Calculated properties

We ran HSE06 hybrid DFT on Li2CaMoCl8 (P-1) and found that its sizes of the largest moments within atomic spheres (Mo) is 1.39 μB.